First-principles data

rhombohedral Cd$_{4}$HgS$_{5}$ (R3m, rhombohedral) / r²SCAN+rVV10 / shear modulus 15 GPa / Young's modulus 43 GPa
orthorhombic ScLuN$_{2}$ (Cmmm, orthorhombic) / HSE06 hybrid DFT / volume 12.4 Å³ per atom
Rb2HPO4·2H2O (P21/c) / r2SCAN meta-GGA / elastic constant (C46) -1.5 GPa
tetragonal InHg$_{2}$Ca$_{3}$ (P4/mmm, tetragonal) / r2SCAN meta-GGA / states at the Fermi level 0.47 per eV per atom